Q: What does SevenNet-0+D3(BJ) (machine-learned potential) give for CdHg4Se5 (space group I-4m2)?
A: The volume of the unit cell is 588.9 Å³, the number of atoms in the cell is 20 and the volume per atom is 29.44 Å³.

Q: What does SevenNet-0 (machine-learned potential) give for Ta8Nb2C5 (space group No. 12)?
A: The volume of the conventional unit cell is 423.0 Å³, the number of formula units Z is 2 and the volume per atom is 14.10 Å³.

Q: What does PET-OMAD-S (machine-learned potential) give for Ti2RuFeO6 (space group No. 146)?
A: The unit cell volume (hexagonal axes) is 287.5 Å³ and the number of atoms in the cell is 30.

Q: What does HSEsol give for BaEr2ZnO5 (space group No. 62)?
A: The cell volume V is 470.9 Å³ and the number of atoms in the cell is 36.